{"formula": "YMgAuZn", "sg": "F-43m", "case": "gold-197 Mössbauer spectra", "xc": "r2SCAN", "Au quadrupole splitting [mm/s]": 0.00}